Q: What does DFT-r2SCAN give for 119Sn Mössbauer spectroscopy of Ag3Sn (space group Fm-3m)?
A: The isomer shift against CaSnO3 or SnO2 (Sn) is 2.17 mm/s and the quadrupole splitting (Sn) is 0.00 mm/s.